First-principles data

1. Na3OCl (space group Pm-3m), interstitial Na (Na_i), in the growth limit that most favours this defect: r2SCAN with HSE06 band edges E_f(q = +1, EF = E_VBM) -2.06 eV, E_f(q = 0, EF = E_VBM) 1.50 eV
2. YSc2N3(100) surface (space group P4/nmm), 4.9 Å slab: MACE-MPA-0 (machine-learned potential) E_surf 2.38 J m-2